Simulation summary

When RuCo3Y2Si4 [P-4m2] is calculated with AM05, the net moment per formula unit is 0.22 μB.
When MnPtO2 [R-3m] is calculated with PBEsol (remark: another spin order may be lower), the magnetic moment per formula unit is 1.94 μB.